Pr₅Si₂O₈(SeO₃)₃F [P1̄], N_O, Wyckoff site 2i, x = 0.36, y = 0.67, z = 0.09 by r2SCAN with HSE06 band edges (remark: 4f levels left out) → transition level above valence band (+1/0) 1.68 eV, transition level below conduction band (+1/0) 3.90 eV, transition level above valence band (0/-1) 1.99 eV, transition level below conduction band (0/-1) 3.59 eV